[GGA-PBEsol] HfH (P-3m1): total magnetic moment = 0.00 μB/formula unit
[r²SCAN] monoclinic Y₂Mn₂Si₂C (C2/m, No. 12): net magnetic moment = 0.00 μB per formula unit
[r2SCAN+rVV10] Ti2NbO6 (P-31m): net magnetic moment = 1.0 μB/formula unit
[r2SCAN+U] trigonal Ni₂₃RuO₂₄ (P3̄m1, No. 164): net moment = 2.00 μB/formula unit
[r2SCAN+U] CaFeV(P2O7)2 (P1) (remark: the magnetic order is undecided): total magnetic moment = 3.00 μB/formula unit
[r2SCAN+U] triclinic Ra₂Fe(HP₂O₇)(P₂O₇) (P1, No. 1): total magnetic moment per formula unit = 0.00 μB
[rev-vdW-DF2] Heusler Mn₂VAl: total magnetic moment = 1.99 μB/formula unit
[r²SCAN] hexagonal Sr₅V₃O₁₃ (P6̄, No. 174): net moment = 0.00 μB/formula unit
[r²SCAN] tetragonal KSr₈ (I4/mmm, No. 139) (remark: the magnetic order is undecided): total magnetic moment per formula unit = 1.97 μB
[r²SCAN] orthorhombic CePd₂Ga (Pnma, No. 62): net magnetic moment = 0.00 μB per formula unit
[r²SCAN] orthorhombic K₂CuO₂ (Ibam, No. 72): total magnetization per formula unit = 0.00 Bohr magnetons
[r2SCAN+U] manganese cordierite Mn₂Al₄Si₅O₁₈: net magnetic moment = 0.00 μB/formula unit
[optB88-vdW] monoclinic Ti₂Cl₃Br₃ (Pm, No. 6): net moment per formula unit = 0.00 μB
[r2SCAN+rVV10] tetragonal MgMnSi (P4/nmm, No. 129) (remark: other calculations of this phase find no net moment): magnetic moment per formula unit = 2.34 μB
[r2SCAN+rVV10] tetragonal GeSiSe₄ (I4̄c2, No. 120): net magnetic moment = 0.00 μB per formula unit
[GGA-PBEsol] orthorhombic MgMn₂SeTe₂ (Immm, No. 71) (remark: not the ground state): total magnetic moment per formula unit = 9.33 μB
[r2SCAN+rVV10] trigonal NaPaKr₂Cl₆ (P3̄m1, No. 164): magnetic moment per formula unit = 0.00 μB
[r²SCAN] tetragonal CrNb₂CN₂ (I4/mmm, No. 139) (remark: another spin order may be lower): total magnetic moment = 2.14 μB/formula unit
[r²SCAN] monoclinic Nb₂Cr₂C₃ (C2/m, No. 12): magnetic moment per formula unit = 0.00 μB
[r2SCAN+U] triclinic Sr₂CoOsO₆ (P1̄, No. 2): magnetic moment = 0.00 μB/formula unit
[r²SCAN] orthorhombic Zr₁₁Ni₄Zn₉ (Cmmm, No. 65): total spin moment = 1.89 μB/formula unit
[r²SCAN] orthorhombic CaRuInGe₂ (Pmmn, No. 59): net moment = 0.00 μB/formula unit
[r²SCAN] trigonal In₄Nb₂O₇ (P3̄m1, No. 164): total spin moment per formula unit = 0.00 μB
[r²SCAN] tetragonal CoPd₂Fe (P4/mmm, No. 123): net moment per formula unit = 5.95 μB
[GGA-PBEsol] tetragonal TaNb₂Ga (P4₂/mmc, No. 131): total magnetization per formula unit = 0.00 Bohr magnetons
[r2SCAN+rVV10] Ir2Co8Ni (C2/m) (remark: another spin order may be lower): total spin moment = 17.31 μB/formula unit
[r2SCAN+U] monoclinic CuMn₂F₆ (P2₁/c, No. 14) (remark: the magnetic order is undecided): total magnetic moment per formula unit = 0.00 μB
[r2SCAN+U] orthorhombic Co₂AsO₆ (Pnnm, No. 58): magnetic moment = 1.00 μB per formula unit
[optB88-vdW] KFeAgF6 (C2) (remark: another spin order may be lower): total spin moment = 4.00 μB/formula unit
[GGA-PBEsol] trigonal ZrVS₂Se₂ (P3̄m1, No. 164) (remark: another spin order may be lower): total magnetic moment = 1.11 μB per formula unit
[WC] trigonal CoMnTe₂ (P3̄m1, No. 164): total spin moment = 2.89 μB per formula unit
[GGA-PBEsol] rhombohedral ZrB (zirconium monoboride) (R3̄m, No. 166): net moment = 0.00 μB/formula unit